{"compound": "Pd3PtAu2", "space_group": "P4/mmm", "method": "r2SCAN", "E_hull [meV atom⁻¹]": 22, "E_coh [eV/atom]": 4.20, "density of states at the Fermi level [per eV per atom]": 0.73, "Sommerfeld constant without mass enhancement [mJ/(mol K²)]": 10.38, "mass per unit volume [g/cm³]": 15.9, "formation enthalpy with spin-orbit coupling [eV/atom]": -0.075}
{"compound": "Pd2Ni2Ti2ZrAs4", "space_group": "Pm, No. 6", "method": "r2SCAN", "E_hull [meV atom⁻¹]": 20, "E_coh [eV/atom]": 4.80, "density of states at the Fermi level [per eV per atom]": 0.17, "Sommerfeld constant without mass enhancement [mJ/(mol K²)]": 4.3, "mass per unit volume [g/cm³]": 7.69}